| Compound | Space group | Functional | Density of states within about 0.2 eV of the Fermi energy [states/eV per atom] |
|---|---|---|---|
| SrCdSi3 | I4mm, tetragonal | revPBE+D3(BJ) | 0.316 |